[Meep, on r2SCAN] Mo2AlGe3 (No. 5), gap: HSE06, wavelength: 365, period: 100, width: 30, height: 150: wire-grid transmittance at 365 nm = 58 %
[r2SCAN+rVV10] CsSrYCl6 (No. 149): distance to the next valence band = 0.00 eV